With G0W0@r2SCAN, we obtain for MgAs2O6 (C2/c) (start: r²SCAN) a least direct gap by G0W0 from r2SCAN of 6.63 eV and an excess of the least direct gap over the band gap by G0W0 from r2SCAN of 0.00 eV.
With G0W0@r2SCAN, we obtain for rock-salt BaO (Fm-3m) (start: r²SCAN) a least direct gap by G0W0 from r2SCAN of 3.85 eV and an excess of the least direct gap over the band gap by G0W0 from r2SCAN of 0.00 eV. Experimentally, it has a smallest direct gap of 3.98 eV (NaCl type, single crystal, 2 K, direct gap at X point).